Q: What does r2SCAN+rVV10 give for trigonal Li2SrCaBi2 (P-3m1)?
A: The CBM effective mass is 0.39 m_0.

Q: What does PBEsol give for cubic Na3AuTe2 (I4132) (+1.2% uniaxial strain along [111])?
A: The CBM effective mass is 0.25 m_0.

Task: estimate the r2SCAN+rVV10 result for tetragonal Tl2BaSnTe4 (I-42m).
Answer: CBM effective mass 0.73 m_0

Q: What does PBEsol give for triclinic ZnAl3AsSe4 (P1)?
A: The CBM effective mass is 0.16 m_0.

Task: estimate the r2SCAN+D3(BJ)-ATM result for orthorhombic Al3VO4Cl4 (Fmm2) (remark: doubtful).
Answer: CBM effective mass 6.48 m_0

Task: estimate the r2SCAN+U result for monoclinic Na5Mo2F13 (C2/m).
Answer: CBM effective mass 12.00 m_0

Q: What does MVS give for cubic Au3TaTe4 (P-43m)?
A: The CBM effective mass is 1.27 m_0.

Task: estimate the LDA result for tetragonal B5H9 (I4mm).
Answer: CBM effective mass 1.05 m_0